Calculated properties

At the r2SCAN meta-GGA level, hexagonal Laves phase Fe2Hf shows a density ρ of 11.06 g cm⁻³, a decomposition energy (negative if stable) of 12 meV/atom, an atomization energy per atom of 5.47 eV atom⁻¹ and a D(E_F) of 0.52 per eV per atom.